Computed values

According to r2SCAN, quasi-harmonic to first order, at constant pressure, with the electrons' part, if any, LiCaYF6 (P3) has a heat capacity at constant pressure at 300 K (r2SCAN) of 204.3 J/(mol K).

At the r2SCAN+rVV10, quasi-harmonic to first order, at constant pressure, with the electrons' part, if any level, rock-salt LaS (Fm-3m) shows a heat capacity at constant pressure at 300 K (r2SCAN) of 48.0 J/(mol K). In experiments on LaS (Fm-3m), the heat capacity is 11.498 cal/(mol K) (298 K).

At the r2SCAN, quasi-harmonic to first order, at constant pressure, with the electrons' part, if any level, half-Heusler ZrPtSn shows a heat capacity at constant pressure at 300 K (r2SCAN) of 72.3 J/(mol K).

According to r2SCAN, quasi-harmonic to first order, at constant pressure, with the electrons' part, if any, Pa2Os3Al9 (Cmcm) has a heat capacity at constant pressure at 300 K (r2SCAN) of 316 J/(mol K).

According to r2SCAN, quasi-harmonic to first order, at constant pressure, Nb4SnB2S (P-6m2) has a heat capacity at constant pressure at 300 K (r2SCAN) of 167.2 J/(mol K).

At the r2SCAN, quasi-harmonic to first order, at constant pressure level, AlB2-type ZrB2 (P6/mmm) shows a heat capacity at constant pressure at 300 K (r2SCAN) of 48.9 J/(mol K). Experimentally, it has a heat capacity of 48.37 J/(mol K) (AlB2 type, 298 K).

According to r2SCAN, quasi-harmonic to first order, at constant pressure, with the electrons' part, if any, Ag3Sn (P6_3/mmc) has a heat capacity at constant pressure at 300 K (r2SCAN) of 104.8 J/(mol K).

According to r2SCAN, quasi-harmonic to first order, at constant pressure, TlSe-type KInS2 has a heat capacity at constant pressure at 300 K (r2SCAN) of 96.0 J/(mol K).

At the r2SCAN, quasi-harmonic to first order, at constant pressure level, BaBiO2Cl (Cmcm) shows a heat capacity at constant pressure at 300 K (r2SCAN) of 113.5 J/(mol K).

At the r2SCAN, quasi-harmonic to first order, at constant pressure, with the electrons' part, if any level, α-B2O3 (P3_121) shows a heat capacity at constant pressure at 300 K (r2SCAN) of 62.5 J/(mol K). Measurements on it find a heat capacity of 62.93 J/(mol K) (α (hexagonal), single crystal).

According to r2SCAN, quasi-harmonic to first order, at constant pressure, CaBe2P2 (P-3m1) has a heat capacity at constant pressure at 300 K (r2SCAN) of 103.0 J/(mol K).

According to r2SCAN, quasi-harmonic to first order, at constant pressure, with the electrons' part, if any, Mg2Co5SiB2 (P4/mbm) has a heat capacity at constant pressure at 300 K (r2SCAN) of 207 J/(mol K).

According to r2SCAN, quasi-harmonic to first order, at constant pressure, with the electrons' part, if any, Li2ZrN2 (P-3m1) has a heat capacity at constant pressure at 300 K (r2SCAN) of 91.5 J/(mol K).

According to r2SCAN, quasi-harmonic to first order, at constant pressure, BaPb(BO3)2 (R-3) has a heat capacity at constant pressure at 300 K (r2SCAN) of 168 J/(mol K).

At the r2SCAN, quasi-harmonic to first order, at constant pressure level, ferruccite (NaBF4) shows a heat capacity at constant pressure at 300 K (r2SCAN) of 114.6 J/(mol K). In experiments on it, the heat capacity is 120.3 J/(mol K) (298 K).

According to r2SCAN+rVV10, quasi-harmonic to first order, at constant pressure, rock-salt LaSb (Fm-3m) has a heat capacity at constant pressure at 300 K (r2SCAN) of 49.4 J/(mol K).